First-principles data

GGA-PBEsol run on Ge₂SiN₄ [Pm] finished: volume of the unit cell = 164.2 Å³, number of atoms in the cell = 14, volume per atom = 11.73 Å³
GGA-PBEsol run on HfSi₆C₃Ge₄ [Cm] finished: volume of the unit cell = 420.3 Å³, number of atoms in the cell = 28
GGA-PBEsol run on Fe₂AlB₂ MAB phase finished: volume of the unit cell (10 atoms) = 88.97 Å³
r²SCAN+rVV10 run on TlInTeO₆ [P-42₁m] finished: volume of the unit cell = 689.0 Å³, number of atoms in the cell = 54, volume per atom = 12.76 Å³